Calculated properties

GaSbO4 (space group I41md) by r²SCAN => magnetic moment 0.00 μB/formula unit
rock-salt cobalt monohydride by r²SCAN (remark: other calculations of this phase find no net moment) => magnetic moment 1.37 μB/formula unit
Fe2CoB2 (space group P4/mbm) by r²SCAN => magnetic moment 6.21 μB/formula unit
CsVWO6 (space group P1) by r²SCAN => magnetic moment 0.00 μB/formula unit
MgBeSi2N4 (space group I-4) by r²SCAN => magnetic moment 0.00 μB/formula unit
Be2AlF7 (space group P2_1) by r2SCAN+rVV10 => magnetic moment 0.00 μB/formula unit
C15 HfMo2 by r2SCAN0 => magnetic moment 0.14 μB/formula unit
CoPt12Li3 (space group P4/mmm) by r²SCAN (remark: another spin order may be lower) => magnetic moment 2.83 μB/formula unit
mercury(II) tungstate (space group C2/c) by r²SCAN => magnetic moment 0.00 μB/formula unit
SrPbTi2O6 (space group Amm2) by r²SCAN => magnetic moment 0.00 μB/formula unit
RhZr2Te6 (space group P-3m1) by r²SCAN => magnetic moment 0.00 μB/formula unit
Cu3VO4 (space group C2/c) by r²SCAN => magnetic moment 0.00 μB/formula unit
K2LiScP2 (space group P-4m2) by HSEsol => magnetic moment 0.00 μB/formula unit
BaRhSn4 (space group Cmcm) by r²SCAN => magnetic moment 0.00 μB/formula unit
CrPd2 (space group Fmmm) by r²SCAN => magnetic moment 0.00 μB/formula unit
VPt3 (space group Pm-3m) by WC (remark: doubtful) => magnetic moment 1.27 μB/formula unit
Na2CuHgBr6 (space group P1) by r2SCAN+rVV10 => magnetic moment 0.00 μB/formula unit
PdCo8 (space group I4/mmm) by HISS => magnetic moment 16.69 μB/formula unit
Cr3Ni12In (space group P4/mmm) by r²SCAN => magnetic moment 5.73 μB/formula unit
Ti8Ga2Sb3N4 (space group R3) by GGA-PBEsol => magnetic moment 0.00 μB/formula unit
GdCu2 (space group Imma) by r2SCAN+rVV10 (remark: the magnetic order is undecided) => magnetic moment 7.45 μB/formula unit
CsSc6Te8 (space group P2/m) by r²SCAN (remark: the magnetic order is undecided) => magnetic moment 0.00 μB/formula unit
CaFeP2 (space group Cccm) by r²SCAN => magnetic moment 0.00 μB/formula unit
Ni4Ta2O9 (space group Pbcn) by r2SCAN+U => magnetic moment 0.00 μB/formula unit